Simulation summary

Crystal; Space group; Method; Result
Mg2NiPd; P4/mmm; DFT (r2SCAN); "field gradient Vzz (Mg) -0.02 ×10²¹ V/m²; field gradient Vzz (Ni) -0.61 ×10²¹ V/m²; field gradient's asymmetry (Ni) 0.00; quadrupole coupling size (Ni) 2.39 MHz; highest NQR line (Ni) 1.19 MHz; field gradient Vzz (Pd) 0.28 ×10²¹ V/m²"
La4CNF2; P2/m; DFT (r2SCAN); "field gradient Vzz (C) 0.34 ×10²¹ V/m²; field gradient's asymmetry (C) 0.07; field gradient Vzz (N) 0.45 ×10²¹ V/m²; field gradient's asymmetry (N) 0.63; quadrupole coupling size (N) 0.220 MHz; highest NQR line (N) 0.200 MHz"
FeNi14Sb; P4/mmm; DFT (r2SCAN); "field gradient Vzz (Fe) -1.94 ×10²¹ V/m²; field gradient's asymmetry (Fe) 0.00; field gradient Vzz (Sb) 2.05 ×10²¹ V/m²; field gradient's asymmetry (Sb) 0.00; quadrupole coupling size (Sb) 27.0 MHz; highest NQR line (Sb) 8.09 MHz"
TlSb(SO4)2; P-3; DFT (r2SCAN); "field gradient Vzz (Tl) 6.41 ×10²¹ V/m²; field gradient's asymmetry (Tl) 0.00; field gradient Vzz (Sb) -1.36 ×10²¹ V/m²; field gradient's asymmetry (Sb) 0.00; quadrupole coupling size (Sb) 17.9 MHz; highest NQR line (Sb) 5.37 MHz"
CrSnSe2; R-3m; DFT (r2SCAN); "field gradient Vzz (Se) 5.43 ×10²¹ V/m²; field gradient's asymmetry (Se) 0.60"
CoTi2S4; C2/m; DFT (r2SCAN); "field gradient Vzz (Co) 2.00 ×10²¹ V/m²; field gradient's asymmetry (Co) 0.04; quadrupole coupling size (Co) 20.3 MHz; highest NQR line (Co) 4.34 MHz; field gradient Vzz (Ti) -2.44 ×10²¹ V/m²; field gradient's asymmetry (Ti) 0.14"
Rb2PuHCl6; P-1; r2SCAN+U; "field gradient Vzz (Rb) -1.12 ×10²¹ V/m²; field gradient's asymmetry (Rb) 0.59; quadrupole coupling size (Rb) 3.61 MHz; highest NQR line (Rb) 1.91 MHz; field gradient Vzz (H) 0.62 ×10²¹ V/m²; field gradient's asymmetry (H) 0.02"
KHg2F6; C2/m; r2SCAN+rVV10; "field gradient Vzz (K) 1.98 ×10²¹ V/m²; field gradient's asymmetry (K) 0.41; quadrupole coupling size (K) 2.89 MHz; highest NQR line (K) 1.49 MHz"
Hf2VS4; C2/m; DFT (r2SCAN); "field gradient Vzz (Hf) -11.2 ×10²¹ V/m²; field gradient's asymmetry (Hf) 0.04; quadrupole coupling size (Hf) 909 MHz; highest NQR line (Hf) 195 MHz; field gradient Vzz (V) 1.80 ×10²¹ V/m²; field gradient's asymmetry (V) 0.90"
RbTlPuSe3; P21/m; r2SCAN+rVV10; "field gradient Vzz (Rb) -5.09 ×10²¹ V/m²; field gradient's asymmetry (Rb) 0.30; quadrupole coupling size (Rb) 16.4 MHz; highest NQR line (Rb) 8.34 MHz; field gradient Vzz (Tl) -6.27 ×10²¹ V/m²; field gradient's asymmetry (Tl) 0.09"
Sc5P4S; I4/m; DFT (r2SCAN); "field gradient Vzz (P) -0.39 ×10²¹ V/m²; field gradient's asymmetry (P) 0.21; field gradient Vzz (S) -0.24 ×10²¹ V/m²; field gradient's asymmetry (S) 0.00; quadrupole coupling size (S) 0.400 MHz; highest NQR line (S) 0.200 MHz"
Sc3GaAl2; P4/mmm; DFT (r2SCAN); "field gradient Vzz (Ga) -0.36 ×10²¹ V/m²; field gradient's asymmetry (Ga) 0.00; quadrupole coupling size (Ga) 1.51 MHz; highest NQR line (Ga) 0.754 MHz; field gradient Vzz (Al) 0.07 ×10²¹ V/m²; field gradient's asymmetry (Al) 0.00"
C13H13ClN2O; P-1; r2SCAN+rVV10; "field gradient Vzz (O) -14.3 ×10²¹ V/m²; field gradient's asymmetry (O) 0.82; quadrupole coupling size (O) 8.87 MHz; highest NQR line (O) 2.42 MHz; field gradient Vzz (Cl) -1.29 ×10²¹ V/m²; field gradient's asymmetry (Cl) 0.73"
AuBi2; Pa-3; r2SCAN+rVV10; "field gradient Vzz (Bi) -9.11 ×10²¹ V/m²; field gradient's asymmetry (Bi) 0.00; quadrupole coupling size (Bi) 92.9 MHz; highest NQR line (Bi) 15.5 MHz"
RbFe(SO4)2; P-3; r2SCAN+U; "field gradient Vzz (Rb) 4.10 ×10²¹ V/m²; field gradient's asymmetry (Rb) 0.00; quadrupole coupling size (Rb) 13.2 MHz; highest NQR line (Rb) 6.62 MHz; field gradient Vzz (Fe) -0.34 ×10²¹ V/m²; field gradient's asymmetry (Fe) 0.15"
GdCuO3; R-3c; DFT (r2SCAN); "field gradient Vzz (Gd) 16.8 ×10²¹ V/m²; field gradient's asymmetry (Gd) 0.00; quadrupole coupling size (Gd) 515 MHz; highest NQR line (Gd) 258 MHz; field gradient Vzz (Cu) -0.31 ×10²¹ V/m²; field gradient's asymmetry (Cu) 0.00"
Rh2MoGa; P4/mmm; DFT (r2SCAN); "field gradient Vzz (Ga) -2.65 ×10²¹ V/m²; field gradient's asymmetry (Ga) 0.00; quadrupole coupling size (Ga) 11.0 MHz; highest NQR line (Ga) 5.48 MHz"
BaAu2InSe4; I222; r2SCAN+rVV10; "field gradient Vzz (Ba) -0.97 ×10²¹ V/m²; field gradient's asymmetry (Ba) 0.78; quadrupole coupling size (Ba) 5.54 MHz; highest NQR line (Ba) 3.04 MHz; field gradient Vzz (In) -0.61 ×10²¹ V/m²; field gradient's asymmetry (In) 0.77"
PbLaO2Cl; P21/m; DFT (r2SCAN); "field gradient Vzz (Cl) -0.56 ×10²¹ V/m²; field gradient's asymmetry (Cl) 0.24; quadrupole coupling size (Cl) 1.10 MHz; highest NQR line (Cl) 0.556 MHz"
Ba3Sr3As4P2; P-62m; r2SCAN+rVV10; "field gradient Vzz (Ba) -3.44 ×10²¹ V/m²; field gradient's asymmetry (Ba) 0.62; quadrupole coupling size (Ba) 19.7 MHz; highest NQR line (Ba) 10.4 MHz; field gradient Vzz (Sr) -2.02 ×10²¹ V/m²; field gradient's asymmetry (Sr) 0.42"
Sc6In2ON; Fm-3m; DFT (r2SCAN); field gradient Vzz (N) 0.00 ×10²¹ V/m²
A-site-ordered perovskite CaCu3Mn4O12; -; r2SCAN+U; "field gradient Vzz (Ca) 0.00 ×10²¹ V/m²; field gradient Vzz (Cu) -7.30 ×10²¹ V/m²; field gradient's asymmetry (Cu) 0.11; quadrupole coupling size (Cu) 38.8 MHz; highest NQR line (Cu) 19.5 MHz; field gradient Vzz (Mn) -1.13 ×10²¹ V/m²"
NiSnO3; R3c; r2SCAN+U; "field gradient Vzz (O) 6.07 ×10²¹ V/m²; field gradient's asymmetry (O) 0.63; quadrupole coupling size (O) 3.76 MHz; highest NQR line (O) 1.06 MHz"
Sc4Co2Ga5; P2/m; DFT (r2SCAN); "field gradient Vzz (Co) -3.65 ×10²¹ V/m²; field gradient's asymmetry (Co) 0.90; quadrupole coupling size (Co) 37.1 MHz; highest NQR line (Co) 7.26 MHz"
PbCd5Cl12; C2/m; r2SCAN+rVV10; "field gradient Vzz (Pb) 8.40 ×10²¹ V/m²; field gradient's asymmetry (Pb) 0.01"
MnSn2F6; C2/c; r2SCAN+U+rVV10; "field gradient Vzz (Mn) -3.36 ×10²¹ V/m²; field gradient's asymmetry (Mn) 0.48; quadrupole coupling size (Mn) 26.8 MHz; highest NQR line (Mn) 7.72 MHz; field gradient Vzz (Sn) -15.7 ×10²¹ V/m²; field gradient's asymmetry (Sn) 0.57"
Cr3C; Cmcm; DFT (r2SCAN); "field gradient Vzz (C) -0.54 ×10²¹ V/m²; field gradient's asymmetry (C) 0.03"
CuAgAl2; P4/mmm; DFT (r2SCAN); "field gradient Vzz (Al) 0.41 ×10²¹ V/m²; field gradient's asymmetry (Al) 0.00; quadrupole coupling size (Al) 1.45 MHz; highest NQR line (Al) 0.436 MHz"
Ti3Si2; P4/mbm; DFT (r2SCAN); "field gradient Vzz (Si) -1.68 ×10²¹ V/m²; field gradient's asymmetry (Si) 0.46"
LaNi2Ga3; Cmcm; DFT (r2SCAN); "field gradient Vzz (La) -12.5 ×10²¹ V/m²; field gradient's asymmetry (La) 0.42; quadrupole coupling size (La) 62.2 MHz; highest NQR line (La) 13.1 MHz; field gradient Vzz (Ni) -1.69 ×10²¹ V/m²; field gradient's asymmetry (Ni) 0.38"
La6CoRu2Au; R3; DFT (r2SCAN); "field gradient Vzz (Co) -3.22 ×10²¹ V/m²; field gradient's asymmetry (Co) 0.00; quadrupole coupling size (Co) 32.7 MHz; highest NQR line (Co) 7.00 MHz"
EuMo6S8; P-1; DFT (r2SCAN); "field gradient Vzz (Eu) -15.1 ×10²¹ V/m²; field gradient's asymmetry (Eu) 0.03; quadrupole coupling size (Eu) 329 MHz; highest NQR line (Eu) 98.7 MHz"